K6MnTe4 (P63mc) was studied in r²SCAN+rVV10, where its ratio of bulk to shear moduli (K/G) equals 2.16, its longitudinal wave speed c_L equals 2.99 km s⁻¹, its shear wave velocity equals 1.60 km s⁻¹, its Debye-averaged speed of sound equals 1.79 km s⁻¹, its characteristic Debye temperature Θ equals 157 K and its minimal lattice thermal conductivity (k_min) equals 0.30 W/(m·K).